{"compound": "NaLi2F6", "space_group": "C2/m", "method": "r2SCAN+rVV10", "density [g/cm³]": 2.53, "energy above competing phases [meV/atom]": 39, "cohesive energy [eV/atom]": 3.15}
{"compound": "tetragonal strontium chromium rhenium oxide (Sr2CrReO6)", "space_group": "I4/m, no. 87", "method": "r2SCAN", "density [g/cm³]": 7.11, "energy above competing phases [meV/atom]": -28, "cohesive energy [eV/atom]": 5.77, "states at Fermi level [per eV per atom]": 0.26}
{"compound": "LiSb(CO3)2", "space_group": "R-3", "method": "r2SCAN", "density [g/cm³]": 3.87, "energy above competing phases [meV/atom]": 51, "cohesive energy [eV/atom]": 5.16}
{"compound": "1T-HfS2", "space_group": "P-3m1", "method": "r2SCAN+D4", "density [g/cm³]": 5.90, "energy above competing phases [meV/atom]": -90, "experimental value": "density = 6.03 g/cm³ (hexagonal, theoretical density)"}
{"compound": "MnP2O6", "space_group": "C2", "method": "r2SCAN+rVV10", "density [g/cm³]": 2.97, "energy above competing phases [meV/atom]": 48, "cohesive energy [eV/atom]": 5.37, "experimental value": "MnP2O6 (amorphous): density = 2.92 g/cm³ (melt-quenched glass)"}
{"compound": "tetragonal AgBrF4", "space_group": "I4/mcm, no. 140", "method": "r2SCAN", "density [g/cm³]": 4.82, "energy above competing phases [meV/atom]": 19, "cohesive energy [eV/atom]": 2.34}
{"compound": "monoclinic AuAlGeSe4", "space_group": "Pc, no. 7", "method": "r2SCAN", "density [g/cm³]": 5.59, "energy above competing phases [meV/atom]": 60, "cohesive energy [eV/atom]": 3.47}
{"compound": "Ta5VP2", "space_group": "C2", "method": "r2SCAN", "density [g/cm³]": 13.41, "cohesive energy [eV/atom]": 7.01, "states at Fermi level [per eV per atom]": 0.54}
{"compound": "trigonal Zn4FeScO7", "space_group": "P3m1, no. 156", "method": "r2SCAN+U", "density [g/cm³]": 5.21}
{"compound": "TlCu2O2", "space_group": "Imma", "method": "r2SCAN", "density [g/cm³]": 8.04, "energy above competing phases [meV/atom]": -18, "cohesive energy [eV/atom]": 3.78}
{"compound": "rhombohedral LuBiSeS2", "space_group": "R3m, no. 160", "method": "optB86b-vdW", "density [g/cm³]": 6.85, "energy above competing phases [meV/atom]": 47}
{"compound": "RhGeSi2As3", "space_group": "P1", "method": "r2SCAN+rVV10", "density [g/cm³]": 5.76, "energy above competing phases [meV/atom]": 17, "cohesive energy [eV/atom]": 4.40}